First-principles data

formula & space group & method & result \\
\hline
Al1 Ga1 Sb2 & No. 122 & r2SCAN+rVV10 & S$_{11}$ + S$_{12}$ at 0 K 11.1 1/TPa; s$_{13}$(0 K) -5.17 1/TPa; s$_{33}$(0 K) 16.3 1/TPa \\
trigonal YOF & - & DFT-r2SCAN & S$_{11}$ + S$_{12}$ at 0 K 4.14 1/TPa; s$_{13}$(0 K) -1.99 1/TPa; s$_{33}$(0 K) 6.75 1/TPa \\
B4 Ca2 Rh5 & No. 69 & DFT-r2SCAN & s$_{11}$(0 K) 3.40 1/TPa; s$_{22}$(0 K) 5.01 1/TPa; s$_{33}$(0 K) 3.38 1/TPa; s$_{12}$(0 K) -0.93 1/TPa; s$_{13}$(0 K) -0.53 1/TPa; s$_{23}$(0 K) -1.40 1/TPa \\
Hf1 Ni2 Si2 & No. 139 & DFT-r2SCAN & S$_{11}$ + S$_{12}$ at 0 K 4.31 1/TPa; s$_{13}$(0 K) -2.24 1/TPa; s$_{33}$(0 K) 5.74 1/TPa \\
Ge1 Mg1 Mn1 & No. 129 & DFT-r2SCAN & S$_{11}$ + S$_{12}$ at 0 K 7.43 1/TPa; s$_{13}$(0 K) -1.93 1/TPa; s$_{33}$(0 K) 8.17 1/TPa \\
rhombohedral Ca$_3$SiO$_5$ & No. 160 & DFT-r2SCAN & S$_{11}$ + S$_{12}$ at 0 K 4.20 1/TPa; s$_{13}$(0 K) -1.45 1/TPa; s$_{33}$(0 K) 6.97 1/TPa \\
gamma′-Cu$_3$Al & - & DFT-r2SCAN & s$_{11}$(0 K) 4.44 1/TPa; s$_{22}$(0 K) 8.53 1/TPa; s$_{33}$(0 K) 9.31 1/TPa; s$_{12}$(0 K) -0.66 1/TPa; s$_{13}$(0 K) -1.60 1/TPa; s$_{23}$(0 K) -5.50 1/TPa \\
ZrSiO4 & I41/amd & DFT-r2SCAN & S$_{11}$ + S$_{12}$ at 0 K 2.68 1/TPa; s$_{13}$(0 K) -0.87 1/TPa; s$_{33}$(0 K) 2.69 1/TPa \\
Nb5 Si3 & No. 140 & DFT-r2SCAN & S$_{11}$ + S$_{12}$ at 0 K 2.44 1/TPa; s$_{13}$(0 K) -0.85 1/TPa; s$_{33}$(0 K) 3.50 1/TPa \\
S4 Sc2 Sr1 & No. 62 & DFT-r2SCAN & s$_{11}$(0 K) 9.71 1/TPa; s$_{22}$(0 K) 8.33 1/TPa; s$_{33}$(0 K) 9.20 1/TPa; s$_{12}$(0 K) -1.61 1/TPa; s$_{13}$(0 K) -2.77 1/TPa; s$_{23}$(0 K) -2.44 1/TPa \\